Computed values

We ran r2SCAN meta-GGA on rhombohedral lead hafnium oxide (PbHfO$_3$) (R$\bar{3}$) and found that its magnetic moment is 0.00 μB/formula unit. When DyY2In3O9 (P63cm) is calculated with HSE06 hybrid DFT (remark: 4f moments left out), the magnetic moment per formula unit is 0.00 μB. When NaHfRuH6 (R3) is calculated with r2SCAN meta-GGA, the magnetic moment per formula unit is 0.00 μB. When MnZn7 (R-3m) is calculated with DFT (PBEsol), the net moment is 0.00 μB per formula unit. We ran r²SCAN+U on orthorhombic cesium cobalt oxide (Cs$_2$CoO$_3$) (Cmcm) and found that its magnetic moment is 0.00 μB per formula unit. We ran HSE06 hybrid DFT on monoclinic lutetium titanium tantalum oxide (LuTiTaO$_6$) (P2$_1$/c) and found that its magnetic moment is 0.00 μB per formula unit. We ran DFT-LDA on rhombohedral calcium nickel oxide (CaNi$_4$O$_8$) (R$\bar{3}$m) (remark: other calculations of this phase find no net moment) and found that its magnetic moment is 1.73 μB per formula unit. We ran r²SCAN+U on monoclinic AsFe$_2$O$_5$ (P2$_1$/c) and found that its total magnetic moment is 0.00 μB per formula unit. We ran r2SCAN meta-GGA on tetragonal Pt-Cd compound Pt$_3$Cd$_7$ (I4/mmm) and found that its magnetic moment is 0.00 μB/formula unit. We ran r2SCAN meta-GGA on orthorhombic Rh-Tl compound RhTl$_3$ (Pnma) and found that its net magnetic moment is 0.00 μB/formula unit. When monoclinic titanium vanadium oxide (Ti$_3$VO$_8$) (Cm) is calculated with mBJ (remark: another spin order may be lower), the magnetic moment is 1.00 μB per formula unit. We ran r2SCAN meta-GGA on KNa4Pd3F12 (Im-3) and found that its net moment is 1.0 μB per formula unit. When tetragonal Y-V-Al compound YV$_2$Al$_4$ (I4/mmm) is calculated with r2SCAN meta-GGA, the net moment is 0.00 μB per formula unit. We ran r2SCAN meta-GGA on Y2Rh3Si (R-3m) and found that its net magnetic moment is 0.00 μB/formula unit. When tetragonal zirconium iridium nitride (Zr$_5$Ir$_3$N) (I4/mcm) is calculated with r2SCAN meta-GGA, the net moment per formula unit is 0.00 μB. We ran DFT (PBE) on cubic Os-Hf-Sn compound Os$_2$HfSn (Fm$\bar{3}$m) and found that its total magnetic moment per formula unit is 0.00 μB. We ran HSE06 hybrid DFT on hexagonal tantalum chromium nitride (Ta$_2$CrN$_3$) (P$\bar{6}$) (remark: another spin order may be lower) and found that its magnetic moment per formula unit is 1.36 μB. We ran r²SCAN+rVV10 on trigonal bismuth indium telluride (BiIn$_2$Te$_2$) (P$\bar{3}$m1) and found that its net magnetic moment is 0.00 μB/formula unit. When orthorhombic manganese tin chloride (MnSnCl$_4$) (Pmn2$_1$) is calculated with r²SCAN+U+rVV10, the total spin moment is 0.00 μB per formula unit. When BaSrHf2Te6 (Pmc21) is calculated with r²SCAN+rVV10, the total magnetic moment per formula unit is 0.00 μB. When monoclinic titanium chromium nitride (TiCrN$_2$) (C2/m) is calculated with DFT-LDA (remark: another spin order may be lower), the net magnetic moment is 2.02 μB/formula unit. We ran DFT (PBEsol) on rhombohedral Fe-Ir compound FeIr (R$\bar{3}$m) and found that its total magnetic moment per formula unit is 0.00 μB. We ran r2SCAN meta-GGA on orthorhombic Fe-Ir compound Fe$_5$Ir (Cmmm) and found that its magnetic moment is 14.63 μB/formula unit. When Na2CaGeO4 (P213) is calculated with r2SCAN meta-GGA, the total magnetic moment is 0.00 μB/formula unit.